{"formula": "Ba₂CoF₆", "sg": "P1̄", "xc": "r2SCAN+U", "mean Bader charge (Ba) [e]": 1.72, "mean Bader charge (Co) [e]": 1.52, "mean Bader charge (F) [e]": -0.83}
{"formula": "SmPd₂Ge", "sg": "Pnma", "xc": "r2SCAN meta-GGA", "resistivity times mean free path along worst axis [×10⁻¹⁶ Ω m²]": 56.0}
{"formula": "TiWCN", "sg": "P3", "case": "neutral vacant Ti site (site 1 of 3), 36-atom supercell, elemental reference states", "xc": "r2SCAN meta-GGA", "formation energy [eV]": 6.92}
{"formula": "2H-barium manganite", "sg": "P6₃/mmc", "xc": "r2SCAN + spin-orbit coupling", "orbital moments (spins along c, Mn) [μB]": -0.011, "orbital moments (spins along b, Mn) [μB]": -0.012}
{"formula": "RbCeZnS₃", "sg": "Cmcm", "xc": "r2SCAN+rVV10", "quadrupole coupling size (Zn) [MHz]": 15.2, "highest NQR line (Zn) [MHz]": 4.57}
{"formula": "CaGa₆Se₁₀", "sg": "C2", "xc": "r2SCAN+rVV10", "energy above hull [meV/atom]": 8, "cohesive energy [eV/atom]": 3.67, "density [g/cm³]": 4.77}
{"formula": "Ag₃Zn₂Al₆", "sg": "R3̄m", "xc": "r2SCAN meta-GGA", "plasma frequency [eV]": 7.14, "rms Fermi velocity [×10⁵ m/s]": 10.2, "resistivity times mean free path [×10⁻¹⁶ Ω m²]": 10.5, "lowest plasma frequency [eV]": 5.68, "highest plasma frequency [eV]": 7.77, "resistivity times mean free path along best axis [×10⁻¹⁶ Ω m²]": 9.01}
{"formula": "NbCu₂", "sg": "Immm", "xc": "GGA-PBEsol", "remark": "without LO-TO splitting", "highest zone-center phonon frequency [cm-1]": 232}